Calculations on Ca2Zn4AlGe3 in P-4m2, no. 115 with r2SCAN yield a germanium 4p occupation number per atom of 4.0 and an occupied Ge 4p band center relative to the Fermi level of -3.23 eV.
Calculations on Zr4AuAlN2 in P-6m2, no. 187 with r2SCAN yield a zirconium 4d occupation number per atom of 2.8, an occupied Zr 4d band center relative to the Fermi level of -2.66 eV, a gold 5d occupation number per atom of 9.5, an occupied Au 5d band center relative to the Fermi level of -4.61 eV, an aluminum 3p occupation number per atom of 2.2 and an occupied Al 3p band center relative to the Fermi level of -2.25 eV.